DFT results

r2SCAN run on Ti5RuSb2 (I4/mcm) finished: net magnetic moment = 0.00 μB/formula unit
HSE06 run on LaMgGeH (P4/nmm) finished: magnetic moment = 0.00 μB/formula unit